Computed values

r²SCAN gives W₄Si₃ (P4/nmm) a unit cell volume (14 atoms) of 200.5 Å³ and a volume per atom of 14.32 Å³.

rev-vdW-DF2 gives BiSbSSeTe (Pm) a unit cell volume of 295.3 Å³ and a number of formula units Z of 2.

PET-OMat-S (machine-learned potential) predicts that In₄BrClI₂ (Cm) has a unit cell volume of 581.4 Å³ and a number of formula units Z of 2.

r²SCAN gives In₄Ag₃MgBa₂ (P4̄m2) a unit cell volume of 275.2 Å³, a number of atoms in the cell of 10 and a volume per atom of 27.52 Å³.

r²SCAN predicts that Hg₂Ag₂P₂Se₃S₅ (P1) has a unit cell volume (14 atoms) of 329.4 Å³ and a volume per atom of 23.53 Å³.

BEEF-vdW gives AlIr (P2₁3) a unit cell volume of 115.0 Å³ and a number of atoms in the cell of 8.

GGA-PBEsol gives TiVCN (R3m) a unit cell volume (hexagonal axes, Z = 3) of 108.9 Å³ and a volume per atom of 9.077 Å³.

GGA-PBEsol predicts that Tl₂CSe₃ (C2/c) has a unit cell volume of 613.1 Å³ and a number of atoms in the cell of 24.

GFN1-xTB (tight binding) predicts that TaW6 (I4/mmm) has a unit cell volume of 235.0 Å³ and a number of atoms in the cell of 14.

HSE gives chalcopyrite CuAlS2 (I-42d) a unit cell volume (Z = 4) of 298.7 Å³ and a volume per atom of 18.67 Å³.

BEEF-vdW predicts that tellurobismuthite (Bi₂Te₃) has a unit cell volume (hexagonal axes, 15 atoms) of 574.8 Å³.

r²SCAN gives GeSi₄C (Cm) a unit cell volume (12 atoms) of 201.3 Å³.

r²SCAN gives InSc₄N₃ (P6₃/mmc) a unit cell volume (16 atoms) of 227.0 Å³.

r²SCAN gives fcc Fe a unit cell volume of 48.56 Å³, a number of atoms in the cell of 4 and a volume per atom of 12.14 Å³.

r²SCAN gives L12 LaPd3 (Pm-3m) a unit cell volume of 74.20 Å³ and a number of formula units Z of 1.

PET-OMat-S (machine-learned potential) gives Fe₅NiRh₄ (P3m1) a unit cell volume of 124.0 Å³ and a number of formula units Z of 1.

MACE-MPA-0 (machine-learned potential) gives AuTlThSe₃ (Cmcm) a unit cell volume (Z = 4) of 693.8 Å³.

r²SCAN predicts that Pt₂RuP₆ (P3̄1m) has a unit cell volume (Z = 1) of 144.4 Å³.

PET-MAD-S 1.6 (machine-learned potential) predicts that Pb (Fm3̄m) has a unit cell volume of 125.1 Å³ and a number of atoms in the cell of 4.

DFT-LDA predicts that CdK₂Cs₂As₂ (R3̄m) has a unit cell volume (hexagonal axes, 21 atoms) of 828.2 Å³ and a volume per atom of 39.44 Å³.

r²SCAN predicts that La4Ga2N (I4/mmm) has a unit cell volume (Z = 2) of 394.4 Å³.

PET-OMat-S (machine-learned potential) gives rock salt ScN (Fm3̄m) a unit cell volume of 92.23 Å³ and a number of formula units Z of 4.

r²SCAN+rVV10 gives Pb₃HgSTe₃ (R3m) a unit cell volume (hexagonal axes) of 950.0 Å³ and a number of atoms in the cell of 24.

r²SCAN gives MgBeC4 (Cmmm) a unit cell volume of 136.0 Å³, a number of formula units Z of 2 and a volume per atom of 11.34 Å³.

r²SCAN+U predicts that RaNiO3 (P63/mmc) has a unit cell volume (Z = 2) of 139.9 Å³.

PBEsol+D3 gives Zn₄Ca (I4/mmm) a unit cell volume (10 atoms) of 174.0 Å³.

r²SCAN predicts that Ca2Au4AlSi3 (P-4m2) has a unit cell volume (Z = 1) of 190.4 Å³.

r²SCAN gives LaSr₅O₆ (C2/m) a unit cell volume of 410.6 Å³ and a number of atoms in the cell of 24.

HSE predicts that Al₄RuIr₅Ta₂ (I4/mmm) has a unit cell volume of 336.8 Å³ and a number of formula units Z of 2.

GFN1-xTB (tight binding) predicts that SnGeSi4 (C2221) has a unit cell volume of 569.3 Å³ and a number of atoms in the cell of 24.

r²SCAN predicts that Ga₄Fe (Im3̄m) has a unit cell volume of 170.3 Å³ and a number of atoms in the cell of 10.

HSE predicts that hcp In (P63/mmc) has a unit cell volume of 53.76 Å³ and a number of atoms in the cell of 2.